{"compound": "h-BN", "space_group": "P63/mmc", "method": "rVV10", "unit cell volume (Z = 2) [Å³]": 36.57, "volume per atom [Å³]": 9.144}
{"compound": "monoclinic N1 O1 V1", "space_group": "P2_1/c", "method": "PBEsol", "volume of the unit cell (Z = 4) [Å³]": 105.4}
{"compound": "PtCd3", "space_group": "Pmmm", "method": "TPSS", "cell volume V [Å³]": 74.96, "number of formula units Z": 1}
{"compound": "corundum-type Ga2O3", "method": "r²SCAN", "volume of the unit cell (hexagonal axes) [Å³]": 289.2, "number of formula units Z": 6}
{"compound": "tetragonal As1 Ba3 Br2 Cl1", "space_group": "P4/mmm", "method": "r²SCAN", "unit cell volume (7 atoms) [Å³]": 282.9}
{"compound": "hexagonal N1 W1", "space_group": "P6_3mc", "method": "LDA", "unit cell volume [Å³]": 158.0, "number of atoms in the cell": 16, "volume per atom [Å³]": 9.875}
{"compound": "CuPbF6", "space_group": "R-3", "method": "r²SCAN", "volume of the conventional unit cell (hexagonal axes) [Å³]": 339.4, "number of atoms in the cell": 24, "volume per atom [Å³]": 14.14}
{"compound": "cubic Be4 Ge1 Li8 Sn3", "space_group": "P-43m", "method": "r²SCAN", "cell volume V [Å³]": 225.4, "number of atoms in the cell": 16}
{"compound": "hexagonal O2 S1 Sc2", "space_group": "P6_3/mmc", "method": "r²SCAN", "cell volume V [Å³]": 135.6, "number of atoms in the cell": 10}
{"compound": "tetragonal Al2 Ga8 Gd2 Os3", "space_group": "P4/mbm", "method": "PBE+U", "cell volume V (30 atoms) [Å³]": 519.6, "volume per atom [Å³]": 17.32}
{"compound": "cubic Ba2 In1 Nb1 O6", "space_group": "Fm-3m", "method": "r²SCAN", "cell volume V [Å³]": 573.2, "number of atoms in the cell": 40}
{"compound": "monoclinic Ag1 Al4 La1", "space_group": "C2/m", "method": "r²SCAN", "unit cell volume [Å³]": 491.0, "number of formula units Z": 4}
{"compound": "SrPdIrAl5", "space_group": "Imm2", "method": "PET-OMat-S (machine-learned potential)", "unit-cell volume [Å³]": 306.9, "number of formula units Z": 2}
{"compound": "monoclinic Br4 Ge1 Pb1", "space_group": "C2", "method": "r2SCAN+rVV10+SOC", "volume of the conventional unit cell (12 atoms) [Å³]": 392.5}
{"compound": "chalcopyrite AgGaS2", "space_group": "I-42d", "method": "PBEsol", "conventional cell volume [Å³]": 335.3, "number of atoms in the cell": 16}
{"compound": "orthorhombic Hf1 Si8 Ti1 W2", "space_group": "Amm2", "method": "PW91", "cell volume [Å³]": 359.5, "number of formula units Z": 2}
{"compound": "trigonal Al1 As2 B3 N2", "space_group": "P3m1", "method": "r²SCAN", "volume of the unit cell [Å³]": 89.04, "number of formula units Z": 1, "volume per atom [Å³]": 11.13}
{"compound": "trigonal Al3 As5 Ga5 N3", "space_group": "P3m1", "method": "SevenNet-0 (machine-learned potential)", "unit cell volume (Z = 1) [Å³]": 300.1}
{"compound": "Pd4Sn7Bi", "space_group": "R3m", "method": "r²SCAN", "volume of the conventional unit cell (hexagonal axes, 36 atoms) [Å³]": 834.5}
{"compound": "tetragonal Cu2 Dy1 O2 Se2 Tb1", "space_group": "P4mm", "method": "r²SCAN", "unit cell volume (Z = 1) [Å³]": 130.7}
{"compound": "cubic Hf3 In1", "space_group": "Pm-3n", "method": "r²SCAN", "volume of the conventional unit cell (8 atoms) [Å³]": 173.2}
{"compound": "CaLa2Rh", "space_group": "R-3m", "method": "r²SCAN", "conventional cell volume (hexagonal axes, 12 atoms) [Å³]": 442.1, "volume per atom [Å³]": 36.84}
{"compound": "rhombohedral Ca2 La1 Se6 Ta1", "space_group": "R-3", "method": "GAM", "unit cell volume (hexagonal axes) [Å³]": 900.2, "number of formula units Z": 3}
{"compound": "hexagonal Hf1 N2 Zr1", "space_group": "P-6m2", "method": "PBE", "unit cell volume [Å³]": 47.63, "number of formula units Z": 1}